{"formula": "trigonal Zr2Ir12Si7", "sg": "P-3", "xc": "r²SCAN", "ρλ along the worst axis [×10⁻¹⁶ Ω m²]": 117}
{"formula": "Ti3FePd2Al3", "sg": "P-62m", "xc": "r²SCAN", "remark": "metallic, and in good metals electrons carry most of the heat", "B/G ratio": 2.19, "speed of sound (longitudinal) [km s⁻¹]": 6.11, "transverse wave speed cT [km s⁻¹]": 3.26, "average sound velocity [km s⁻¹]": 3.64, "θ_Debye [K]": 439, "minimum lattice contribution to the thermal conductivity [W/mK]": 1.2}
{"formula": "tetragonal Cu2NiPS4", "sg": "I-4", "xc": "r2SCAN + spin-orbit coupling", "orbital magnetic moment of nickel with spins along [1 0.52 0] [μB]": 0.046, "orbital moment of Ni for c-axis magnetisation [μB]": 0.046}
{"formula": "Sc4SnTe4", "sg": "C2/m", "xc": "r2SCAN+rVV10", "elastic constant C44 [GPa]": 28.6, "elastic constant C55 [GPa]": 32.3, "elastic constant C66 [GPa]": 40.3, "elastic constant C15 [GPa]": -0.3, "elastic constant C25 [GPa]": -6.8, "elastic constant C35 [GPa]": 15.3}